{"compound": "hafnium tantalum titanium silicide HfTaTi2Si4", "space_group": "Pmmm, No. 47", "method": "PET-OMat-S (machine-learned potential)", "unit cell volume (8 atoms) [Å³]": 126.4, "volume per atom [Å³]": 15.79}
{"compound": "barium nickel silver arsenide Ba2NiAgAs2", "space_group": "P-6m2, No. 187", "method": "r²SCAN+rVV10", "unit cell volume (Z = 1) [Å³]": 154.0}
{"compound": "HfCuZn2 intermetallic", "space_group": "F-43m, No. 216", "method": "TM", "unit cell volume [Å³]": 233.9, "number of formula units Z": 4}
{"compound": "ordered Sn0.5Ge0.5", "space_group": "Imm2, No. 44", "method": "PET-MAD-S 1.6 (machine-learned potential)", "unit cell volume (12 atoms) [Å³]": 349.1}
{"compound": "CuK2Na2PdS4", "space_group": "Cm, No. 8", "method": "PET-OMAD-S (machine-learned potential)", "unit cell volume [Å³]": 434.9, "number of formula units Z": 2}
{"compound": "hafnium niobium nitride Hf3NbN4", "space_group": "Fmmm, No. 69", "method": "r2SCAN", "unit cell volume (64 atoms) [Å³]": 725.8, "volume per atom [Å³]": 11.34}
{"compound": "BiGaSe2Te", "space_group": "R3m, No. 160", "method": "PBE+D3(BJ)", "unit cell volume (hexagonal axes) [Å³]": 398.3, "number of formula units Z": 3}
{"compound": "O6SrTeV", "space_group": "P-31c, No. 163", "method": "r2SCAN", "unit cell volume (Z = 2) [Å³]": 247.1}